First-principles data

| formula | symmetry | functional | remark | result |
|---|---|---|---|---|
| Bi4Sb3Se | #6 | DFT-PBEsol | - | unit-cell volume 243.8 Å³; number of atoms in the cell 8 |
| K3Cu3Th2S7 | #63 | DFT-r2SCAN | - | unit-cell volume 1420 Å³; number of atoms in the cell 60; volume per atom 23.67 Å³ |
| β-gallium(II) sulfide | - | r2SCAN+D3(BJ) | - | unit-cell volume 173.1 Å³; number of formula units Z 4 |
| WPd3 | #194 | vdW-DF3-opt2 | - | unit-cell volume 119.4 Å³; number of atoms in the cell 8; volume per atom 14.92 Å³ |
| ScMnGe | #189 | SevenNet-l3i5 (machine-learned potential) | - | unit-cell volume (9 atoms) 147.9 Å³; volume per atom 16.43 Å³ |
| Hf2IrPtCu2Al2 | #115 | PET-OMat-S (machine-learned potential) | - | unit-cell volume 125.5 Å³; number of formula units Z 1 |
| wurtzite cadmium telluride | #186 | PET-OMat-S (machine-learned potential) | - | unit-cell volume 145.5 Å³; number of atoms in the cell 4; volume per atom 36.37 Å³ |
| TaSbO5 | #65 | DFT-PBE | - | unit-cell volume (28 atoms) 532.1 Å³ |
| Cs2PtTe2 | #71 | DFT-PBE | - | unit-cell volume 396.8 Å³; number of atoms in the cell 10; volume per atom 39.68 Å³ |
| NaLaZr2O6 | #225 | DFT-r2SCAN | - | unit-cell volume (Z = 4) 559.6 Å³; volume per atom 13.99 Å³ |
| Co3Ni2Si10 | #12 | DFT (LDA) | - | unit-cell volume 372.6 Å³; number of formula units Z 2 |
| ZrTaSi2 | #11 | PET-MAD-S 1.6 (machine-learned potential) | - | unit-cell volume (Z = 2) 129.6 Å³ |
| CuAuIn | #74 | DFT-PBEsol | - | unit-cell volume 223.9 Å³; number of atoms in the cell 12 |
| V3Mo3Sb2 | #155 | r2SCAN+SOC | - | unit-cell volume (hexagonal axes, 24 atoms) 373.3 Å³ |
| ScOs3B4 | #63 | DFT-r2SCAN | - | unit-cell volume 341.4 Å³; number of atoms in the cell 32; volume per atom 10.67 Å³ |
| CsCl-type thorium monotelluride | - | r2SCAN+rVV10 | - | unit-cell volume 56.86 Å³; number of formula units Z 1 |
| HfTiC2 | #59 | DFT-PBEsol | - | unit-cell volume 88.87 Å³; number of formula units Z 2 |
| ScSnN | #187 | HSE12s | - | unit-cell volume (Z = 2) 104.4 Å³ |
| Ba23HgSb8(BO3)8 | P3m1 | DFT-r2SCAN | - | unit-cell volume (64 atoms) 1590 Å³; volume per atom 24.85 Å³ |
| MgZnTe2 | #156 | DFT-HSE06 | - | unit-cell volume 250.1 Å³; number of formula units Z 2; volume per atom 31.26 Å³ |
| In2SbP | #115 | DFT-PBEsol | - | unit-cell volume 119.2 Å³; number of formula units Z 1 |
| TbScS3 | #62 | DFT-r2SCAN | - | unit-cell volume 426.8 Å³; number of formula units Z 4 |
| TiCuAg2 | #59 | DFT-r2SCAN | - | unit-cell volume (Z = 2) 124.6 Å³ |
| Zr35TaReAl17C18 | #156 | DFT-r2SCAN | - | unit-cell volume 1236 Å³; number of formula units Z 1 |
| Ti5Pb | #65 | PET-OMAD-S (machine-learned potential) | - | unit-cell volume (12 atoms) 211.8 Å³ |
| TaTcTe4 | #59 | r2SCAN+rVV10 | - | unit-cell volume 313.1 Å³; number of formula units Z 2; volume per atom 26.09 Å³ |
| LaMg2PdSi | #139 | DFT-r2SCAN | - | unit-cell volume 421.4 Å³; number of formula units Z 4 |
| MnPdS2 | #166 | DFT-r2SCAN | doubtful: it relaxed to a cell whose proportions differ from the given one's by over 8% | unit-cell volume (hexagonal axes, 12 atoms) 212.3 Å³ |
| Li4SeSO8 | #2 | SevenNet-0 (machine-learned potential) | - | unit-cell volume (Z = 2) 364.2 Å³ |
| strontium tellurite (SrTeO3) | #161 | r2SCAN+rVV10 | - | unit-cell volume (hexagonal axes) 480.3 Å³; number of atoms in the cell 30 |
| Na3Li | #65 | DFT-r2SCAN | - | unit-cell volume 268.5 Å³; number of formula units Z 2; volume per atom 33.56 Å³ |
| kesterite-type CZTSe | - | PET-OMat-S (machine-learned potential) | - | unit-cell volume 382.1 Å³; number of formula units Z 2 |